| Crystal | Symmetry | Case | Functional | Enthalpy of formation [eV atom⁻¹] | experimental value |
|---|---|---|---|---|---|
| rhombohedral NiAlPSe | No. 160 | - | DFT (LDA) | -0.36 | - |
| Ta2O5 | Cmmm | started as Cmmm | DFT (LDA) | -3.19 | Ta2O5 (phase not stated): formation enthalpy -2027 kJ/mol |